Calculations on TiMo4 [I4/m, tetragonal] with r²SCAN yield a magnetic moment of 0.00 μB per formula unit.
Calculations on Fe2IrAl3 [P4/mmm, tetragonal] with r²SCAN (remark: other calculations of this phase find no net moment) yield a magnetic moment of 1.42 μB/formula unit.
Calculations on BaGe2 [P-3m1, trigonal] with r²SCAN yield a net magnetic moment of 0.00 μB/formula unit.
Calculations on RbHf4N5 [R-3m, rhombohedral] with r²SCAN yield a net magnetic moment of 0.00 μB per formula unit.
Calculations on Co3Ag2Cu [C2/m, monoclinic] with r²SCAN (remark: another spin order may be lower) yield a net magnetic moment of 5.41 μB per formula unit.
Calculations on LaFe2Al [R-3m] with AM05+SOC (remark: another spin order may be lower) yield a magnetic moment of 3.28 μB/formula unit.
Calculations on LiBaSF [R-3m] with HSE06 yield a net moment per formula unit of 0.00 μB.
With r2SCAN+rVV10, we obtain for 1T-TiSe2 [P-3m1, trigonal] a net moment per formula unit of 0.00 μB.
With PBEsol, we obtain for Y2AlSi3 [P6/mmm, hexagonal] a total spin moment of 0.00 μB/formula unit.
Calculations on BeGa2I4 [P21, monoclinic] with r²SCAN yield a total magnetization per formula unit of 0.00 μB.
Calculations on NaAgNpBr6 [P-31c, trigonal] with r2SCAN+U yield a magnetic moment per formula unit of 0.00 μB.
With r²SCAN, we obtain for eta-phase (Nb3Ni2Si) a total spin moment of 0.00 μB/formula unit.